{"compound": "rocksalt SrSe", "space_group": "No. 225", "method": "PET-OMat-S (machine-learned potential)", "remark": "without LO-TO splitting", "highest optical phonon frequency at Γ [cm^-1]": 126, "experiment": "zone-centre TO phonon 141 cm⁻¹"}
{"compound": "hexagonal NbB₂", "system": "ε_[0001] = -0.5%, uniaxial", "method": "MACE-MPA-0 (machine-learned potential)", "remark": "without LO-TO splitting", "highest optical phonon frequency at Γ [cm^-1]": 753}